## NbO(AsO4) (P4/n), oxygen vacancy defect (VO), site 2c at 0.25 0.25 0.73
DD-RSH-CAM results
remark: further charges may be stable
transition level ε(+2/+1) measured from the VBM: 4.52 eV
transition level ε(+2/+1) measured down from the CBM: 1.81 eV

## CdZn4Te4S (Imm2)
HSE06 + spin-orbit coupling results
undoped conductivity σ along lattice vector a divided by scattering time τ at 900 K: 5.2e-05 ×10¹⁸ per Ω m s
undoped electrical conductivity over relaxation time along the b axis at 900 K: 3.8e-05 ×10¹⁸ per Ω m s
undoped electrical conductivity over relaxation time along the c axis at 900 K: 4.5e-05 ×10¹⁸ per Ω m s

## SrMo8O12 (P4/mnc), (110) face
DFT-r2SCAN results
vacuum work function: 3.62 eV

## Ca5Bi2O2 (P4/mmm)
DFT-PBEsol results
calculated E_gap: 0.58 eV

## V5Se4 (C2/m)
DFT-r2SCAN results
volume: 18.4 Å³/atom

## PtF4(010)/ZnO(10-10)
r²SCAN+rVV10 results
interface separation energy: 0.917 J/m^2
shortest distance across the interface: 1.98 Å
interface dipole (ID): 4.10 eV

## EuGa4 (I4/mmm)
r²SCAN+U results
average europium spin moment with its induced spin polarisation included: 7.02 μB

## L12 FePt3 (Pm-3m), (110) face, 2 Pt termination above FePt and, on the other side, FePt termination above 2 Pt
DFT-r2SCAN results
average surface formation energy: 2.23 J/m^2
mean tensile surface stress τ (in-plane average): 1.8 N/m

## TiTaNi3 (C2/m)
DFT-r2SCAN results
size of the Ta NMR quadrupolar coupling C_Q: 603 MHz
highest ν_NQR(Ta): 123 MHz

## Nb6V3Ni3C2 (Imm2)
DFT-r2SCAN results
calculated E_gap: 0.00 eV

## La2IrAuZn4 (Amm2)
DFT-r2SCAN results
partial DOS of La 5d states at E_F per eV and La atom: 0.82
partial DOS of La 4f states at E_F per eV and La atom: 0.12
partial DOS of Ir 5d states at E_F per eV and Ir atom: 0.40
partial DOS of Au 5d states at E_F per eV and Au atom: 0.055
partial DOS of Zn 3d states at E_F per eV and Zn atom: 0.010

## orthorhombic Y3Ge5
DFT-r2SCAN results
modulus of rigidity: 46.5 GPa
Young's modulus: 116 GPa
negative ratio of transverse to axial strain: 0.25
density: 6.08 g/cc
bulk modulus −V(∂P/∂V): 78.2 GPa
universal anisotropy index (5G_V/G_R + K_V/K_R − 6): 0.20

## SnGeSi6 (Pm)
DFT-PBEsol results
lowest zone-center optical phonon frequency (negative if imaginary): 43.41 cm-1

## Ti2AgAl3 (R-3m)
DFT-r2SCAN results
bandwidth of hyperbolic dispersion: 0.00 eV
mean imaginary dielectric constant ε₂ due to interband transitions at wavelengths of 800 to 2500 nm: 35

## Nb2Co2GeGa (Pmc21)
MACE-MPA-0 (machine-learned potential) results
remark: without LO-TO splitting
highest Γ-point phonon frequency: 300 cm-1

## Sr2Zn3 (Immm)
r²SCAN+D4 results
remark: doubtful: it includes the strain energy of another functional's geometry
E_form: -0.20 eV atom⁻¹